{"formula": "Rh6Zr5Sc(010) slab", "sg": "Cmmm, no. 65", "case": "6.9 Å thick film", "xc": "DFT (r2SCAN)", "vacuum work function [eV]": 4.00}
{"formula": "FeRhO4", "sg": "P21/c", "xc": "r2SCAN+U", "stiffness coefficient c44 [GPa]": 142, "stiffness coefficient c55 [GPa]": 89.0, "stiffness coefficient c66 [GPa]": 128, "stiffness coefficient c15 [GPa]": 43.8, "stiffness coefficient c25 [GPa]": -22.1, "stiffness coefficient c35 [GPa]": 20.3}
{"formula": "BaRu2Ge2", "sg": "Fddd", "xc": "DFT (r2SCAN)", "density [g/cm^3]": 7.45, "ΔE vs. competing phases [meV atom⁻¹]": -125, "cohesive energy of the solid [eV atom⁻¹]": 5.02, "D(EF) [per eV per atom]": 0.27}
{"formula": "Pb4Zr3TiO12", "sg": "P1", "case": "Tl on Pb's site, site 1a at 0.24 0.5 0.74, in the growth that favours it most", "xc": "r2SCAN with HSE06 band edges", "E_form (EF at midgap) [eV]": -0.17}
{"formula": "SnMo3Nb3Si", "sg": "R3, no. 146", "xc": "DFT (r2SCAN)", "net magnetic moment μ [μ_B/atom]": 0.00}
{"formula": "SnCdAg2Se2Te2", "sg": "Fmm2, no. 42", "xc": "TASK", "effective mass of electrons [m_0]": 0.09}
{"formula": "Hg2AgTl2Br8", "sg": "C2/m, no. 12", "xc": "r2SCAN+rVV10", "density of states at the Fermi level with spin-orbit coupling [per eV per atom]": 0.14}
{"formula": "Sn2CuBa2F14", "sg": "C2/c, no. 15", "xc": "DFT (r2SCAN)", "electron effective mass me* along the b direction [m_0]": 8.2}
{"formula": "CuPt-ordered In0.5Ga0.5Sb", "sg": "R3m, no. 160", "xc": "r2SCAN+rVV10", "abs. cross section per particle volume (small sphere in water, 400–700 nm) [μm²/μm³]": 7.9, "abs. cross section per particle volume (small sphere in water, 700–1350 nm) [μm²/μm³]": 1.4}
{"formula": "Ga2Cu2MgSr", "sg": "P-3m1, no. 164", "xc": "DFT (r2SCAN)", "bulk resistivity at room temperature [uOhm cm]": 11.6}
{"formula": "Ir2Pb2O7", "sg": "Fd-3m, no. 227", "xc": "DFT (r2SCAN)", "volume per atom [Å3/atom]": 12.3}
{"formula": "Sr2LaNbN4", "sg": "Pmn21", "case": "at 300 K", "xc": "DFT (r2SCAN)", "κ_lat (a axis) [W m-1 K-1]": 7.1, "lattice thermal conductivity along the b axis [W m-1 K-1]": 4.8, "lattice thermal conductivity along the c axis [W m-1 K-1]": 9.0}
{"formula": "InGaAs2(112) [P-4m2] [zincblende (110)]/BAs(110) [F-43m]", "xc": "r2SCAN+rVV10", "ideal work of separation (W_sep) [J/m2]": 1.09, "minimum interfacial distance [Å]": 2.09, "interface dipole potential step ΔV [eV]": -0.24}
{"formula": "Hf2ZrBa3O9", "sg": "P4/mmm, no. 123", "case": "3 GPa", "xc": "DFT (PBEsol)", "effective mass of electrons [m_0]": 0.50}
{"formula": "Ti2NpO6", "sg": "C2/m, no. 12", "xc": "r2SCAN+U", "density [g/cm^3]": 6.37, "ΔE vs. competing phases [meV atom⁻¹]": -12}
{"formula": "AmPaO4", "sg": "P4/mmm, no. 123", "xc": "DFT (r2SCAN)", "effective mass of electrons [m_0]": 1.50}
{"formula": "Pnnm OsAs2(010) on Imma MgB7(001)", "xc": "r2SCAN+rVV10 with HSE06 band edges", "valence-band offset (OsAs2 minus MgB7) [eV]": 0.02, "conduction-band offset (OsAs2 minus MgB7) [eV]": -0.88}
{"formula": "KBa2InBr6", "sg": "R3", "xc": "DFT (PBEsol)", "Debye temperature (elastic) [K]": 98.29}
{"formula": "P2N6H10S", "sg": "P21/c", "case": "S on N's site, site 4e at 0.17 0.62 0.68, in equilibrium with the phases into which the crystal would decompose", "xc": "r2SCAN+rVV10 with HSE06 band edges", "formation energy E_f of the defect with charge +1 for a Fermi level at the top of the valence band [eV]": -0.17, "formation energy E_f of the defect with charge 0 for a Fermi level at the top of the valence band [eV]": 2.16, "formation energy E_f of the defect with charge -1 for a Fermi level at the top of the valence band [eV]": 5.17}
{"formula": "AlZn3Cu6", "sg": "P2_1/m, no. 11", "xc": "DFT (r2SCAN)", "plasma frequency [eV]": 8.08, "vF,rms [×10⁵ m/s]": 11.0, "ρλ [×10⁻¹⁶ Ω m²]": 8.54, "minimum unscreened plasma frequency [eV]": 7.68, "maximum Drude plasma frequency [eV]": 8.28, "product of resistivity and electron mean free path along the most favourable axis [×10⁻¹⁶ Ω m²]": 8.12}
{"formula": "AuTiHf2", "sg": "P4/mmm, no. 123", "xc": "DFT (r2SCAN)", "Re(ε) at 633 nm": -11, "dielectric loss factor ε″ at 633 nm wavelength": 31}
{"formula": "CsBSe2", "sg": "C2/c", "xc": "r2SCAN+rVV10", "Vzz(Cs) [×10²¹ V/m²]": 5.53, "asymmetry parameter of the electric field gradient at Cs": 0.28, "absolute value of eQV_zz/h at the cesium nucleus [MHz]": 0.459, "highest pure quadrupole resonance frequency of cesium [MHz]": 0.098, "Vzz(B) [×10²¹ V/m²]": 0.156, "asymmetry parameter of the electric field gradient at B": 0.60}
{"formula": "HgCdMgSe3", "sg": "P3m1, no. 156", "xc": "DFT (PBEsol)", "softest optical mode frequency at q = 0 (negative if unstable) [cm-1]": 23.15, "lattice thermal conductivity at 300 K, averaged over x, y and z [W m-1 K-1]": 1.888, "κL (⊥ c, 300 K) [W m-1 K-1]": 2.240, "κL along the c axis at 300 K [W m-1 K-1]": 1.182, "isotopically pure lattice thermal conductivity κ_pure at 300 K, averaged over x, y and z [W m-1 K-1]": 1.915}
{"formula": "Er2Ir3Si", "sg": "R-3m", "xc": "DFT (r2SCAN)", "G [GPa]": 81, "Young's modulus E [GPa]": 213}